DFT results

We ran GGA-PBEsol on the Pt-Cu-Al compound Pt2CuAl4 in I4/mmm, No. 139 and found that its unit cell volume is 208.4 Å³ and its number of atoms in the cell is 14.

We ran r²SCAN on Sc3Te2Se2 in C2/m and found that its unit cell volume is 356.2 Å³, its number of atoms in the cell is 14 and its volume per atom is 25.45 Å³.

We ran GGA-PBEsol on YAlPAs in Cm and found that its unit cell volume (Z = 4) is 362.3 Å³ and its volume per atom is 22.64 Å³.

We ran r²SCAN on β-HgS in F-43m and found that its cell volume (Z = 4) is 209.4 Å³.

When GeBiInTe4 in R3m, No. 160 is calculated with rev-vdW-DF2, the conventional cell volume (hexagonal axes) is 658.9 Å³ and the number of atoms in the cell is 21.

When WMoSi4C6 in P3m1 is calculated with GGA-PBEsol, the unit cell volume (12 atoms) is 133.2 Å³ and the volume per atom is 11.10 Å³.

We ran GGA-PBEsol on La2Se3 in P-3m1 and found that its cell volume is 144.3 Å³, its number of atoms in the cell is 5 and its volume per atom is 28.87 Å³.

When SrHI3O9 in P21/c, No. 14 is calculated with B3LYP, the cell volume (Z = 4) is 917.3 Å³.

When the scandium bismuth titanium oxide ScBiTi2O6 in R3, No. 146 is calculated with GGA-PBE, the unit-cell volume (hexagonal axes) is 356.1 Å³, the number of atoms in the cell is 30 and the volume per atom is 11.87 Å³.

We ran r²SCAN on the Y-Sc-Ag-Cu compound YScAgCu in P4mm, No. 99 and found that its conventional cell volume (Z = 1) is 80.98 Å³.

When PdTeSe in P3m1, No. 156 is calculated with rev-vdW-DF2, the cell volume is 66.48 Å³, the number of formula units Z is 1 and the volume per atom is 22.16 Å³.

When hexagonal diamond Si in P63/mmc is calculated with GGA-PBEsol, the unit cell volume (4 atoms) is 80.43 Å³.

We ran GGA-PBE on the Na-Lu-Ir compound NaLu2Ir in Fm-3m, No. 225 and found that its unit-cell volume (Z = 4) is 340.2 Å³ and its volume per atom is 21.26 Å³.

We ran r²SCAN on Cd2SSe in I41/amd, No. 141 and found that its unit cell volume is 346.1 Å³ and its number of formula units Z is 4.

We ran r2SCAN+rVV10 on the V-W-Fe compound V2WFe in Fm-3m, No. 225 and found that its volume of the unit cell (Z = 4) is 207.3 Å³.

When the erbium aluminum germanide ErAl2Ge2 in P-3m1, No. 164 is calculated with r²SCAN, the conventional cell volume (5 atoms) is 101.3 Å³ and the volume per atom is 20.27 Å³.

We ran MEAM (force field) on NiTi martensite (remark: doubtful: it relaxed to a cell whose proportions differ from the given one's by over 8%) and found that its unit cell volume is 56.00 Å³ and its number of atoms in the cell is 4.

We ran WC on TaTi3Si4 in Pmmm and found that its volume of the unit cell is 117.1 Å³ and its number of atoms in the cell is 8.

When the Ni-Cu compound Ni3Cu in P4/mmm, No. 123 is calculated with r2SCAN+rVV10, the unit cell volume (4 atoms) is 42.38 Å³ and the volume per atom is 10.59 Å³.

We ran r2SCAN+U on dicalcium ferrite (Ca2Fe2O5) in Pbam, No. 55 and found that its volume of the unit cell (Z = 2) is 214.4 Å³ and its volume per atom is 11.91 Å³.

When Heusler ScCu2In in Fm-3m, No. 225 is calculated with r²SCAN, the unit cell volume is 257.4 Å³ and the number of atoms in the cell is 16.

We ran r²SCAN on spinel MgV2O4 and found that its unit cell volume is 591.9 Å³ and its number of atoms in the cell is 56.

We ran r²SCAN on zirconium(IV) selenide (ZrSe2) in Fd-3m, No. 227 and found that its volume of the conventional unit cell (48 atoms) is 1280 Å³ and its volume per atom is 26.66 Å³.

We ran r2SCAN+U on the zinc iron oxide Zn2Fe7O12 in Imm2, No. 44 and found that its unit-cell volume (Z = 4) is 910.6 Å³ and its volume per atom is 10.84 Å³.